First-principles data

HfRuIrAl in F-43m was studied in rev-vdW-DF2, where its unit cell volume equals 244.5 Å³ and its number of atoms in the cell equals 16.